{"compound": "PbMg3Br8", "space_group": "R-3m", "method": "r2SCAN+rVV10", "average electron effective mass [m_e]": 0.62}
{"compound": "CsNdS2", "space_group": "P63/mmc", "system": "at 2 GPa", "method": "r2SCAN meta-GGA", "magnetization M [Bohr magnetons per atom]": 0.75}